Computed values

When TiTaSi (space group No. 129) is calculated with HSE06, the volume of the conventional unit cell (Z = 2) is 98.57 Å³ and the volume per atom is 16.43 Å³.

When NiZnCl6 (space group R-3) is calculated with SevenNet-0 (machine-learned potential), the cell volume V (hexagonal axes, Z = 3) is 516.4 Å³ and the volume per atom is 21.52 Å³.

When PdAgO2 (space group P2/m) is calculated with PBEsol, the volume of the unit cell (8 atoms) is 103.7 Å³.

We ran PET-OMat-S (machine-learned potential) on TiIrPt2 (space group No. 123) and found that its volume of the conventional unit cell (4 atoms) is 60.01 Å³.

When InGa2Sb3 (space group No. 119) is calculated with PET-OMat-S (machine-learned potential), the unit cell volume is 385.7 Å³ and the number of atoms in the cell is 12.

We ran PBE on Gd2SSe2 (space group P-6m2) and found that its volume of the unit cell (Z = 1) is 155.3 Å³.

When UO2Br2 (space group Pnma) is calculated with r2SCAN+U, the unit cell volume is 474.0 Å³ and the number of formula units Z is 4.

We ran revPBE+U on Sn2ZrTiO6 (space group No. 160) and found that its conventional cell volume (hexagonal axes) is 428.9 Å³, its number of formula units Z is 3 and its volume per atom is 14.30 Å³.

When CaTcSi (space group No. 129) is calculated with r2SCAN+rVV10, the volume of the conventional unit cell is 121.7 Å³ and the number of formula units Z is 2.

We ran rev-vdW-DF2 on ZnGe2ZrO5 (space group No. 156) and found that its cell volume V is 136.4 Å³ and its number of atoms in the cell is 9.

When K2CdH4 (space group I4/mmm) is calculated with LDA, the volume of the conventional unit cell (14 atoms) is 209.9 Å³.

We ran mBEEF on Tl3PoF (space group No. 221) and found that its cell volume V is 153.5 Å³, its number of atoms in the cell is 5 and its volume per atom is 30.71 Å³.

We ran RPBE on AgCd (space group No. 123) and found that its unit cell volume is 40.47 Å³ and its number of formula units Z is 1.

We ran PBEsol on SrCa2MoN4 (space group No. 31) and found that its unit-cell volume is 272.9 Å³ and its number of atoms in the cell is 16.

We ran r²SCAN on YAu (space group No. 63) and found that its unit cell volume is 190.3 Å³ and its number of atoms in the cell is 8.

When NaMg3InTe5 (space group No. 198) is calculated with PBEsol, the unit cell volume is 1304 Å³ and the number of atoms in the cell is 40.